Simulation summary

crystal; symmetry; functional; remark; enthalpy of formation [eV atom⁻¹]; observed
Sc6Ag4AlIn; #139; r²SCAN; -; -0.4; -
La3Ge4; #71; r²SCAN; -; -0.9; -
MgIrGa; I212121; r²SCAN; -; -0.5; -
NbHf5C6; P-3m1; HSE; -; -1.0; -
TaZnGa2; P4/mmm; WC; doubtful: it includes the strain energy of another functional's geometry; -0.1; -
Tl3AsSe3; #160; OFR2; -; -0.3; -
RbIn5I6; #12; r²SCAN+rVV10; -; -0.7; -
NbSi2; #191; r²SCAN; -; 0.0; NbSi2 (P6222): formation enthalpy -32.1 kcal/mol, or -0.464 eV/atom (298 K)